| compound | symmetry | method | unit cell volume [Å³] | number of formula units Z |
|---|---|---|---|---|
| Nb8Pt | Fmmm | GGA-PBEsol | 617.3 | 4 |
| NiRuGe | Cm | r²SCAN | 153.2 | 4 |